Simulation summary

EAM (force field) gives PtAu [P4/mmm] a mixing energy relative to Pt and Au in the Fm-3m structure of 47.12 meV per atom.